| Crystal | Symmetry | System | Theory | Remark | Result |
|---|---|---|---|---|---|
| BaPd2SnS4 | I-42m | - | r²SCAN | - | mean net atomic charge of Ba from Bader analysis 1.50 e; mean net atomic charge of Pd from Bader analysis 0.21 e; mean net atomic charge of Sn from Bader analysis 1.45 e; mean net atomic charge of S from Bader analysis -0.85 e |
| PdAg7 | Fm-3m | - | r²SCAN | - | mean net atomic charge of Pd from Bader analysis -0.24 e; mean net atomic charge of Ag from Bader analysis 0.03 e |
| a-Zn0.8Ga0.2O1.1 | - | - | r2SCAN+rVV10 | a learned potential made the glass | harmonic phonon specific heat at 500 K 0.569 kJ/(kg K); harmonic phonon specific heat at 600 K 0.584 kJ/(kg K) |
| CaGa2(SeO3)4 | P-1 | - | r²SCAN | - | energy above the convex hull 0.0 meV/atom; atomization energy per atom 4.20 eV atom⁻¹; D_calc 4.55 g/cm3 |
| Li3BiO4 | I4/mmm | - | GGA-PBEsol | - | enthalpy of formation -1.60 eV atom⁻¹ |
| Sc3AsTe3 | P63/m | at 300 K | r2SCAN+rVV10 | - | wavenumber below which modes carry 50% of the heat in a polycrystal with 100 nm grains 51 cm^-1; wavenumber below which modes carry 90% of the heat in a polycrystal with 100 nm grains 142 cm^-1 |
| C2H9BKN | P2_1/c | self-trapped hole (STH) | r2SCAN+rVV10 | - | energy gain upon self-trapping 0.76 eV; energy level above the valence band maximum 1.60 eV; lattice deformation energy 0.84 eV; activation energy for hopping 0.28 eV |
| Sr6NiRh | C2/m | - | r2SCAN+rVV10 | - | ρλ along the worst axis 50.5 ×10⁻¹⁶ Ω m²; degree of transport spin polarisation -8 % |
| orthorhombic Ag3Sn | - | - | r²SCAN | - | DOS(E_F) 0.26 per eV per atom |
| BiInS | C2/m | - | r2SCAN+rVV10 | - | D_calc 6.59 g/cm3; formation energy ΔE_cp relative to the most competing phases 50 meV/atom; atomization energy per atom 3.18 eV atom⁻¹ |
| NaTlRuF6 | P312 | - | r²SCAN | - | electric field gradient (EFG) V_zz at ruthenium nuclei 25.1 ×10²¹ V/m²; quadrupole asymmetry parameter for ruthenium 0.08; magnitude of C_Q(Ru) 279 MHz; highest-frequency Ru NQR line 83.7 MHz; electric field gradient (EFG) V_zz at fluorine nuclei 13.7 ×10²¹ V/m²; quadrupole asymmetry parameter for fluorine 0.33 |
| IrPt6Ag | P4/mmm | - | r²SCAN | - | DOS within ~0.4 eV of E_F 1.221 states/eV per atom |
| Au5Zn4In | P4/mmm | - | r²SCAN | - | spectral width of the indefinite-permittivity range 0.00 eV; mean ε2 over 800–2500 nm (interband only, no Drude term) 33 |
| AlNbO4 | Fd-3m | - | HSE06+BSE | - | lowest direct exciton binding energy 1.385 eV; photon energy of the first optically allowed exciton resonance 4.986 eV; n_BSE(589 nm) 2.027 |
| matlockite-type BiOBr | - | at 300 K | r2SCAN+rVV10 | - | third- to second-order force ratio F_3/F_2 in percent at classical thermal displacements 15; four-phonon percentage of the total scattering rate of heat-carrying phonons 13; percent of lattice heat conduction due to interband phonon tunneling 3 |
| SrBi2Ta2O9 | I4/mmm | - | r²SCAN | - | enthalpy of formation -2.58 eV atom⁻¹ |
| Mg2AgGaSe4 | I-42m | - | r²SCAN | - | a 6.011 Å; lattice parameter c 11.33 Å; D_calc 4.398 g/cm3; mean distance to the closest neighbouring atom 2.486 Å; minimum first-shell distance around Mg 2.570 Å; longest Mg bond length in the first coordination shell 2.570 Å |
| Sn3Se4 | R-3m | at 300 K | r2SCAN+rVV10 | metallic, and in good metals electrons carry most of the heat; the lattice part leaves out scattering by electrons, so may be too high | lattice thermal conductivity along the a axis 2.4 W m⁻¹ K⁻¹; κ_ph ∥ b 2.4 W m⁻¹ K⁻¹; κ_L along c 0.41 W m⁻¹ K⁻¹ |
| Ba3MgSi2 | Ibam | at 600 K | r²SCAN | - | wavenumber below which modes carry 50% of the heat in a polycrystal with 100 nm grains 37 cm^-1; wavenumber below which modes carry 90% of the heat in a polycrystal with 100 nm grains 84 cm^-1 |
| KAlH4 | Pnma | - | r²SCAN | - | calculated smallest valence-to-conduction band separation at the same k-point 5.55 eV |
| LaMgGe | P4/nmm | - | r²SCAN | - | interband imaginary permittivity ε″ at 0.5 eV 14; interband imaginary permittivity ε″ at 0.75 eV 13; interband imaginary permittivity ε″ at 1 eV 14; interband imaginary permittivity ε″ at 1.25 eV 14; interband imaginary permittivity ε″ at 1.5 eV 14; interband imaginary permittivity ε″ at 2 eV 24 |
| Y4Ag3Al | P4/mmm | - | r²SCAN | - | mean atomic volume 23.8 Å³/atom |
| Li6Os8Rh7 | P-3m1 | - | r²SCAN | - | mean atomic volume 13.7 Å³/atom |
| TiVRh | P2/c | - | r²SCAN | - | minimum first-shell distance around V 2.501 Å; longest V bond length in the first coordination shell 3.277 Å |